DFT-r2SCAN predicts that orthorhombic EuCN2 (Pnma) has an electron density-of-states effective mass of 0.48 m_e, a CB effective density of states at 300 K of 8.4e+18 cm⁻³, a splitting between the lowest CB and the next like-spin CB of 0.17 eV, a ΔE from CBM to opposite-spin CBM of 0.26 eV, an effective mass of holes of 7.8 m_e and a mdh* of 8.2 m_e.
r2SCAN+rVV10 gives monoclinic InRbCsCl3 (C2/m) an electron density-of-states effective mass of 1.8 m_e, a CB effective density of states at 300 K of 5.9e+19 cm⁻³, a spacing of the two lowest CBs of 0.97 eV, an effective mass of holes of 2.6 m_e, a mdh* of 3.8 m_e and a valence band effective density of states Nv at 300 K of 1.9e+20 cm⁻³.
DFT-r2SCAN gives half-Heusler TiRhSb (F-43m) an electron density-of-states effective mass of 1.5 m_e, a CB effective density of states at 300 K of 4.8e+19 cm⁻³, a spacing of the two lowest CBs of 0.15 eV, an effective mass of holes of 0.94 m_e, a mdh* of 3.1 m_e and a valence band effective density of states Nv at 300 K of 1.3e+20 cm⁻³.
DFT-r2SCAN predicts that EuP5O14 (P21/c) has an electron density-of-states effective mass of 18 m_e, a CB effective density of states at 300 K of 1.9e+21 cm⁻³, a splitting between the lowest CB and the next like-spin CB of 0.00 eV, a ΔE from CBM to opposite-spin CBM of 3.80 eV, an effective mass of holes of 34 m_e and a mdh* of 7.5 m_e.
DFT-r2SCAN predicts that tetragonal GaZn2CuS4 (I-42m) has an electron density-of-states effective mass of 0.19 m_e, a CB effective density of states at 300 K of 2.1e+18 cm⁻³, a spacing of the two lowest CBs of 0.96 eV, an effective mass of holes of 1.1 m_e, a mdh* of 1.4 m_e and a valence band effective density of states Nv at 300 K of 4e+19 cm⁻³.
r2SCAN+rVV10 predicts that monoclinic C4H7KO6 (Cc) has an electron density-of-states effective mass of 3.7 m_e, a CB effective density of states at 300 K of 1.8e+20 cm⁻³, a spacing of the two lowest CBs of 0.12 eV, an effective mass of holes of 12 m_e, a mdh* of 19 m_e and a valence band effective density of states Nv at 300 K of 2.1e+21 cm⁻³.
r2SCAN+rVV10 gives Cs2SnTeS2 (C2/m) an electron density-of-states effective mass of 0.72 m_e, a CB effective density of states at 300 K of 1.5e+19 cm⁻³, a spacing of the two lowest CBs of 0.30 eV, an effective mass of holes of 1.2 m_e, a mdh* of 1.6 m_e and a valence band effective density of states Nv at 300 K of 4.9e+19 cm⁻³.
r2SCAN+rVV10 gives monoclinic VRbOCl4 (C2) an electron density-of-states effective mass of 8.6 m_e, a CB effective density of states at 300 K of 6.3e+20 cm⁻³, a spacing of the two lowest CBs of 1.35 eV, an effective mass of holes of 3.8 m_e, a mdh* of 7.5 m_e and a valence band effective density of states Nv at 300 K of 5.1e+20 cm⁻³.
r2SCAN+U+rVV10 predicts that monoclinic MnSrRbBr5 (C2/c) has an electron density-of-states effective mass of 0.24 m_e, a CB effective density of states at 300 K of 2.9e+18 cm⁻³, a splitting between the lowest CB and the next like-spin CB of 1.23 eV, a ΔE from CBM to opposite-spin CBM of 0.33 eV, an effective mass of holes of 2.7 m_e and a mdh* of 1.6 m_e.
DFT-r2SCAN gives orthorhombic ScCuEuSeS2 (Cmcm) an electron density-of-states effective mass of 1.4 m_e, a CB effective density of states at 300 K of 4.1e+19 cm⁻³, a splitting between the lowest CB and the next like-spin CB of 0.13 eV, a ΔE from CBM to opposite-spin CBM of 0.01 eV, an effective mass of holes of 30 m_e and a mdh* of 13 m_e.
DFT-r2SCAN predicts that rhombohedral ZnYAsO (R-3m) has an electron density-of-states effective mass of 1.5 m_e, a CB effective density of states at 300 K of 4.8e+19 cm⁻³, a spacing of the two lowest CBs of 0.63 eV, an effective mass of holes of 0.44 m_e, a mdh* of 1.1 m_e and a valence band effective density of states Nv at 300 K of 3e+19 cm⁻³.
r2SCAN+rVV10 predicts that triclinic C13H10CdCl2N6 (P-1) has an electron density-of-states effective mass of 2.5 m_e, a CB effective density of states at 300 K of 9.9e+19 cm⁻³, a spacing of the two lowest CBs of 0.16 eV, an effective mass of holes of 12 m_e, a mdh* of 12 m_e and a valence band effective density of states Nv at 300 K of 1e+21 cm⁻³.
r2SCAN+rVV10 gives triclinic PdH2I4 (P-1) an electron density-of-states effective mass of 2.9 m_e, a CB effective density of states at 300 K of 1.2e+20 cm⁻³, a spacing of the two lowest CBs of 2.63 eV, an effective mass of holes of 1.4 m_e, a mdh* of 2.6 m_e and a valence band effective density of states Nv at 300 K of 1.1e+20 cm⁻³.
r2SCAN+U gives triclinic VCrO3 (P1) an electron density-of-states effective mass of 11 m_e, a CB effective density of states at 300 K of 9.6e+20 cm⁻³, a splitting between the lowest CB and the next like-spin CB of 0.02 eV, an effective mass of holes of 9.6 m_e, a mdh* of 7.6 m_e and a valence band effective density of states Nv at 300 K of 5.3e+20 cm⁻³.
DFT-r2SCAN predicts that monoclinic Cu2CaF6 (C2/m) has an electron density-of-states effective mass of 24 m_e, a CB effective density of states at 300 K of 2.9e+21 cm⁻³, a splitting between the lowest CB and the next like-spin CB of 0.00 eV, an effective mass of holes of 28 m_e, a mdh* of 22 m_e and a valence band effective density of states Nv at 300 K of 2.5e+21 cm⁻³.
r2SCAN+rVV10 gives CsCdAuSe2 (Cmme) an electron density-of-states effective mass of 0.43 m_e, a CB effective density of states at 300 K of 7e+18 cm⁻³, a spacing of the two lowest CBs of 0.34 eV, an effective mass of holes of 0.79 m_e, a mdh* of 1.2 m_e and a valence band effective density of states Nv at 300 K of 3.3e+19 cm⁻³.